Simulation summary

- kyawthuite (BiSbO4) [C2/c]: r2SCAN shifted to the HSE06 gap lowest photon energy with direct absorption coefficient α_dir ≥ 1 μm⁻¹ 3.73 eV, computed offset of the absorption onset above the band gap 0.05 eV, lowest photon energy with direct absorption coefficient α_dir ≥ 10 μm⁻¹ 4.33 eV, 589 nm absorption coefficient due to k-conserving transitions 0.00 per μm, η_max of an ideal 0.5 μm thick solar cell (direct transitions only) 0.4 %
- Rb₂CdGaSb₂ [Ibam]: r2SCAN+rVV10 mean Bader charge on rubidium atoms 0.73 e, mean Bader charge on cadmium atoms 0.20 e, mean Bader charge on gallium atoms 0.18 e, mean Bader charge on antimony atoms -0.92 e